r²SCAN predicts that Zr3N2 (Immm, no. 71) has an avg. on-site spring constant k of Zr of 218 N/m and an avg. on-site spring constant k of N of 191 N/m.
r²SCAN predicts that Ca6ZrO8 (Fm-3m, no. 225) has an avg. on-site spring constant k of Ca of 146 N/m, an avg. on-site spring constant k of Zr of 388 N/m and an avg. on-site spring constant k of O of 144 N/m.
r²SCAN+U predicts that CoMn2TiO6 (R3, no. 146) has an avg. on-site spring constant k of Co of 153 N/m, an avg. on-site spring constant k of Mn of 286 N/m, an avg. on-site spring constant k of Ti of 326 N/m and an avg. on-site spring constant k of O of 193 N/m.
r²SCAN+U gives TmCoO3 (Pnma) an avg. on-site spring constant k of Tm of 255 N/m, an avg. on-site spring constant k of Co of 444 N/m and an avg. on-site spring constant k of O of 239 N/m.